r2SCAN+rVV10 run on NaCuAl2Te4 [I-4] finished: volume of the unit cell (Z = 2) = 482.1 Å³
HSE06+D3 run on C4H10NO5Re [Pca21] finished: volume of the unit cell (84 atoms) = 794.2 Å³, volume per atom = 9.455 Å³
BEEF-vdW run on MoW2Ni3P3 [Amm2] finished: volume of the unit cell (Z = 2) = 223.8 Å³
PET-MAD-S 1.6 (machine-learned potential) run on Cd8Ge [I4/mmm] finished: volume of the unit cell = 379.9 Å³, number of atoms in the cell = 18
DFT (PBEsol) run on bcc Fe finished: volume of the unit cell = 21.59 Å³, number of atoms in the cell = 2
rev-vdW-DF2 run on As2SiWO8 [Pm] finished: volume of the unit cell = 177.1 Å³, number of formula units Z = 1
DFT (r2SCAN) run on K2NbBr2I4 [I4/mmm] finished: volume of the unit cell (Z = 2) = 688.0 Å³
DFT (r2SCAN) run on MnFe3Ag2Al6 [I4mm] (remark: doubtful) finished: volume of the unit cell (Z = 2) = 331.2 Å³, volume per atom = 13.80 Å³
HSE06+D3 run on rhombohedral ZnIn2S4 finished: volume of the unit cell (hexagonal axes, Z = 3) = 479.9 Å³, volume per atom = 22.85 Å³
PET-MAD-S 1.6 (machine-learned potential) run on InAlBi2 [Pmmm] finished: volume of the unit cell = 111.4 Å³, number of formula units Z = 1
DFT (PBE) run on PbO2 [Fm-3m] finished: volume of the unit cell = 158.0 Å³, number of atoms in the cell = 12
hybrid DFT (HSE06) run on IrNiGe2 [Pmc21] finished: volume of the unit cell (Z = 2) = 114.6 Å³
r2SCAN+rVV10 run on Mg2PCl [R-3m] finished: volume of the unit cell (hexagonal axes, 12 atoms) = 239.0 Å³, volume per atom = 19.92 Å³
DFT (PBEsol) run on Tl2NbBr6 [C2/m] finished: volume of the unit cell (Z = 2) = 540.3 Å³
DFT (PBE) run on NaBaGa3P4 [P-43m] finished: volume of the unit cell (9 atoms) = 241.1 Å³, volume per atom = 26.79 Å³
DFT (r2SCAN) run on HfZnNiAl [F-43m] finished: volume of the unit cell (16 atoms) = 235.4 Å³
DFT (r2SCAN) run on BaCuSn [P63/mmc] finished: volume of the unit cell = 181.1 Å³, number of formula units Z = 2
DFT (r2SCAN) run on Zr2Pt4Zn3 [C2/m] finished: volume of the unit cell (18 atoms) = 287.3 Å³
DFT (r2SCAN) run on BiSbO3 [C2/c] finished: volume of the unit cell = 688.4 Å³, number of formula units Z = 8
MACE-MPA-0 (machine-learned potential) run on TiCu2Ag [P4mm] finished: volume of the unit cell (4 atoms) = 59.02 Å³, volume per atom = 14.76 Å³
DFT (PBE) run on AgBiO2 [Pmc21] finished: volume of the unit cell = 134.7 Å³, number of atoms in the cell = 8
DFT (PBEsol) run on Cr3Co4Zn [R-3m] finished: volume of the unit cell (hexagonal axes, 24 atoms) = 265.4 Å³
DFT (PBEsol) run on Ti2VCr2N5 [R3m] finished: volume of the unit cell (hexagonal axes) = 263.5 Å³, number of atoms in the cell = 30
r2SCAN+rVV10 run on wurtzite BeTe finished: volume of the unit cell = 89.60 Å³, number of formula units Z = 2
MACE-MPA-0 (machine-learned potential) run on ScGa3O6 [R3] finished: volume of the unit cell (hexagonal axes) = 314.4 Å³, number of atoms in the cell = 30, volume per atom = 10.48 Å³
PBEsol+D3(BJ) run on H4GeNCl3 [R3] finished: volume of the unit cell (hexagonal axes, Z = 3) = 449.2 Å³, volume per atom = 16.64 Å³
DFT (r2SCAN) run on Au3Al [Pm-3m] finished: volume of the unit cell (4 atoms) = 67.20 Å³
DFT-LDA run on InGaAl2N4 [P-4m2] finished: volume of the unit cell (8 atoms) = 92.61 Å³, volume per atom = 11.58 Å³
DFT (r2SCAN) run on B4N3As [P3m1] finished: volume of the unit cell = 60.53 Å³, number of formula units Z = 1
EAM (force field) run on PdPt2Ni9 [P4/mmm] finished: volume of the unit cell (12 atoms) = 139.5 Å³
DFT (PBE) run on PbGe11 [P3m1] finished: volume of the unit cell (12 atoms) = 303.8 Å³
DFT (r2SCAN) run on Ti13Pt19N6 [Pm-3m] finished: volume of the unit cell (38 atoms) = 515.3 Å³